When CeNaCsO3 (P2_1/m) is calculated with hybrid DFT (HSE06), the calculated bandgap is 4.17 eV. When PuBaF6 (Fm-3m) is calculated with DFT (r2SCAN), the energy above the convex hull is 111 meV atom⁻¹, the energy of cohesion is 5.24 eV/atom, the crystal density is 3.85 g/cm^3 and the formation energy per atom including spin-orbit coupling is -3.936 eV/atom.